Simulation summary

Within DFT (r2SCAN), trigonal intermetallic ZnAl₂ [P-3m1] is found to have a colour CIELAB (L*) of 94, a colour CIELAB (a*) of 0.00, a colour CIELAB (b*) of -1 and a colour CIELAB (C*) of 1.